DFT results

We ran MACE-MPA-0 (machine-learned potential) on Cd₃HgO₆Zn₂ in C2/m, No. 12 and found that its cell volume V (Z = 2) is 305.2 Å³ and its volume per atom is 12.72 Å³.

We ran r²SCAN on InLiMg in P3m1, No. 156 and found that its cell volume V (3 atoms) is 61.80 Å³.

We ran MACE-MPA-0 (machine-learned potential) on AuCuIn₃ in P2/m, No. 10 and found that its volume of the unit cell (Z = 2) is 221.5 Å³.

When GaSr₃Zn in Cmcm, No. 63 is calculated with r2SCAN+rVV10, the unit cell volume (Z = 4) is 669.8 Å³ and the volume per atom is 33.49 Å³.

We ran PBEsol on KNa2PS4 in I-42m and found that its volume of the conventional unit cell (Z = 2) is 392.2 Å³.

We ran BLYP on TiMn4Al8 in I4/mmm and found that its unit-cell volume (Z = 2) is 378.2 Å³.

When AgPt₅ in P4/mmm, No. 123 is calculated with MACE-MPA-0 (machine-learned potential), the conventional cell volume is 95.96 Å³, the number of atoms in the cell is 6 and the volume per atom is 15.99 Å³.

When InAl in Cmmm is calculated with LDA, the unit cell volume is 84.34 Å³, the number of atoms in the cell is 4 and the volume per atom is 21.08 Å³.